Ga$_3$AsTe$_3$ in Cm by r2SCAN+rVV10 → volume 28.3 Å³/atom
Na6ZnO4 in P63mc by r2SCAN → volume 13.0 Å³/atom